With r2SCAN meta-GGA, we obtain for TiTa3Si2 (space group Fmm2) a unit cell volume of 380.0 Å³ and a number of formula units Z of 4.
Calculations on ordered In0.6Al0.4P0.2Sb0.8 (space group No. 160) with GAM yield a unit cell volume (hexagonal axes) of 985.1 Å³, a number of atoms in the cell of 30 and a volume per atom of 32.84 Å³.
With r2SCAN meta-GGA, we obtain for Cd2Zr3B4 (space group No. 164) a unit cell volume of 256.3 Å³, a number of formula units Z of 2 and a volume per atom of 14.24 Å³.
With r2SCAN meta-GGA, we obtain for CrSb2O6(SO4)2 (space group R-3) a unit cell volume (hexagonal axes, 57 atoms) of 687.4 Å³.
Calculations on In5N2Sb3 (space group No. 8) with DFT (PBEsol) yield a unit cell volume (20 atoms) of 503.5 Å³ and a volume per atom of 25.17 Å³.
With PET-MAD-S 1.6 (machine-learned potential), we obtain for InSb2 (space group No. 164) a unit cell volume (3 atoms) of 86.27 Å³.
With rev-vdW-DF2, we obtain for TaO3CN (space group No. 7) a unit cell volume of 179.6 Å³ and a number of atoms in the cell of 12.
With r2SCAN+rVV10, we obtain for SiP (space group No. 160) a unit cell volume (hexagonal axes) of 245.7 Å³ and a number of formula units Z of 6.
Calculations on Ag3Al (space group P63/mmc) with SevenNet-0 (machine-learned potential) yield a unit cell volume of 138.4 Å³ and a number of formula units Z of 2.
Calculations on ordered In0.2Ga0.8As (space group No. 44) with SevenNet-l3i5 (machine-learned potential) yield a unit cell volume of 498.1 Å³ and a number of atoms in the cell of 20.
Calculations on ellisite (Tl3AsS3) (space group R3m) with rSCAN yield a unit cell volume (hexagonal axes) of 579.5 Å³ and a number of atoms in the cell of 21.
With r2SCAN meta-GGA, we obtain for La2ScAlO6 (space group R-3) a unit cell volume (hexagonal axes) of 361.9 Å³ and a number of formula units Z of 3.